Simulation summary

Formula; Space group; Functional; Remark; Pugh's ductility index (B/G); P-wave velocity V_P [km/s]; S-wave velocity V_S [km/s]; Mean acoustic wave velocity [km/s]; Debye temperature (Θ_D) [K]; Minimum lattice thermal conductivity κ_min [W/m·K]
La3PtO7; Cmcm, orthorhombic; r2SCAN meta-GGA; -; 2.20; 5.12; 2.72; 3.04; 371; 0.99
BaBiAs2; C2/m, monoclinic; r2SCAN+rVV10; -; 1.63; 3.13; 1.82; 2.02; 192; 0.39
CaMg2Ag4Zn; R-3m, rhombohedral; r2SCAN meta-GGA; metallic, and in good metals electrons carry most of the heat; 2.94; 3.47; 1.68; 1.89; 208; 0.52
Sc3Cu2Zn3; P-62m, hexagonal; r2SCAN meta-GGA; metallic, and in good metals electrons carry most of the heat; 2.30; 5.01; 2.63; 2.94; 339; 0.86